Calculated properties

r2SCAN+U predicts that Mg3FeO6 (R-3, no. 148) has an elastic tensor component C15 of -0.5 GPa.